Computed values

Calculations on delta-WC with DFT (LDA) yield a cell volume (Z = 1) of 20.29 Å³ and a volume per atom of 10.14 Å³.
Calculations on Ba8Sn4S15 in Pca21, no. 29 with DFT (PBE) yield a cell volume (Z = 8) of 6465 Å³.
Calculations on SmScP2 in R-3m with DFT (PBEsol) yield a cell volume (hexagonal axes) of 248.7 Å³ and a number of atoms in the cell of 12.
Calculations on Mn2PdI6 in P-31m, no. 162 with r2SCAN+U+rVV10 yield a cell volume (Z = 1) of 296.1 Å³.
Calculations on orthorhombic perovskite BaTiO3 with rigid-ion Morse (force field) (remark: doubtful) yield a cell volume (Z = 2) of 128.2 Å³.
Calculations on Ca3RhBi3 in C2/m, no. 12 with DFT (r2SCAN) yield a cell volume (Z = 4) of 798.8 Å³.
With OFR2, we obtain for TiRhSi in P63/mmc, no. 194 a cell volume of 83.00 Å³, a number of formula units Z of 2 and a volume per atom of 13.83 Å³.
With DFT (r2SCAN), we obtain for MoRh2Al8 in Immm, no. 71 a cell volume of 330.9 Å³ and a number of atoms in the cell of 22.
Calculations on CaY5Se6 in C2/m, no. 12 with PET-OMat-S (machine-learned potential) yield a cell volume (24 atoms) of 582.0 Å³ and a volume per atom of 24.25 Å³.
Calculations on WTeMoO9 in P3m1 with PET-OMat-S (machine-learned potential) yield a cell volume of 168.0 Å³, a number of atoms in the cell of 12 and a volume per atom of 14.00 Å³.
Calculations on Mg14NiCu in Amm2, no. 38 with DFT (r2SCAN) yield a cell volume of 655.4 Å³ and a number of formula units Z of 2.
With DFT (r2SCAN), we obtain for Mg5Mn2Fe3H20 in R3 a cell volume (hexagonal axes, Z = 6) of 1334 Å³.
With r2SCAN+rVV10, we obtain for AlSb a cell volume (8 atoms) of 233.6 Å³.
Calculations on Fe10CoPd in C2/m, no. 12 with MACE-MPA-0 (machine-learned potential) yield a cell volume of 292.7 Å³ and a number of formula units Z of 2.
With DFT (LDA), we obtain for gamma-InSe in R3m a cell volume (hexagonal axes, Z = 6) of 333.4 Å³.
Calculations on K2IClF2 in I4mm, no. 107 with PET-MAD-S 1.6 (machine-learned potential) yield a cell volume of 301.0 Å³, a number of formula units Z of 2 and a volume per atom of 25.08 Å³.
Calculations on GeCr2SiS6 in R3 with DFT (LDA) (remark: not the ground state) yield a cell volume (hexagonal axes, 30 atoms) of 530.7 Å³ and a volume per atom of 17.69 Å³.
With SevenNet-0+D3(BJ) (machine-learned potential), we obtain for GaS in P-6m2 a cell volume (8 atoms) of 171.0 Å³.
With rVV10, we obtain for CoV2S6 in C2/m, no. 12 a cell volume (18 atoms) of 321.1 Å³.
With DFT (r2SCAN), we obtain for Cd2STe in R3m, no. 160 a cell volume (hexagonal axes, 12 atoms) of 361.5 Å³.
With DFT (LDA), we obtain for TaWNiAl in F-43m, no. 216 a cell volume of 228.6 Å³, a number of atoms in the cell of 16 and a volume per atom of 14.29 Å³.
With PET-OMAD-S (machine-learned potential), we obtain for Zr5Al2C3 in R-3m, no. 166 a cell volume (hexagonal axes) of 484.1 Å³ and a number of atoms in the cell of 30.
With DFT (PBEsol), we obtain for Pd5Cu3 in P4/mmm, no. 123 a cell volume (Z = 1) of 107.2 Å³ and a volume per atom of 13.41 Å³.
With PET-OMat-S (machine-learned potential), we obtain for ScCuAl2 in P4/mmm, no. 123 a cell volume of 65.45 Å³, a number of formula units Z of 1 and a volume per atom of 16.36 Å³.